Calculated properties

compound, symmetry, system, functional, remark, result
zinc-blende aluminum arsenide, F-43m, Al antisite on the As site, r2SCAN with HSE06 band edges, -, E(2+/1+) - E_VBM 0.20 eV; E_CBM - E(2+/1+) 1.90 eV; E(1+/0) - E_VBM 0.71 eV; E_CBM - E(1+/0) 1.38 eV; E(0/1−) - E_VBM 1.07 eV; E_CBM - E(0/1−) 1.02 eV
Ag4HgGe2S7, Cc, -, HSE06 + SOC, -, intrinsic carrier concentration at 900 K 2.8e+15 cm^-3
Cs2VTe2S, C2/m, -, r2SCAN+rVV10 shifted to the HSE06 gap, -, RI (long-wavelength limit) 2.26; electronic dielectric constant 5.09; n(589 nm) 2.57; static electronic birefringence 0.388; birefringence at a wavelength of 589 nm 0.708; direct-transition absorption onset at α = 1 × 10⁴ cm⁻¹ 2.00 eV
ordered In0.75Ga0.25Se0.5S0.5, Cm, "neutral In vacancy (next to 1 In, 2 S and 1 Se), 24-atom cell, μ_i = μ_i(pure element)", HSE06+D3(BJ), doubtful: it includes the strain energy of another functional's geometry, defect formation energy 4.30 eV